Calculations on electrons in Cd2OSe (I-42d) with r²SCAN + spin-orbit coupling (remark: The undoped crystal's own electrons and holes change the coefficient by 10 μV/K or more up to 10¹⁸ per cm³ at 600 K and up to 10¹⁹ at 900 K, and the second set's often at heavier doping and lower temperature too. Those values hang on the gap, and on giving electrons and holes the same relaxation time. r2SCAN usually makes a gap too narrow. HSE06 gives these bands a gap of 0.81 eV) yield a Seebeck coefficient at 300 K and a carrier concentration of 1e+18 cm⁻³ of -163 μV K⁻¹ and a Seebeck coefficient at 300 K and a carrier concentration of 1e+19 cm⁻³ of -55 μV K⁻¹. Calculations on conduction electrons in ordered Mg0.6Hg0.4Se (I-4m2) with r²SCAN + spin-orbit coupling yield a Seebeck coefficient at 300 K and a carrier concentration of 1e+18 cm⁻³ of -258 μV K⁻¹, a Seebeck coefficient at 300 K and a carrier concentration of 1e+19 cm⁻³ of -99 μV K⁻¹ and a Seebeck coefficient at 300 K and a carrier concentration of 1e+20 cm⁻³ of -28 μV K⁻¹.